{"compound": "V₂LiF₆", "space_group": "P4₂/mnm", "method": "r2SCAN+U", "Fermi-level DOS projected onto V 3d orbitals (per eV per V atom)": 1.01, "Fermi-level DOS projected onto F 2p orbitals (per eV per F atom)": 0.039}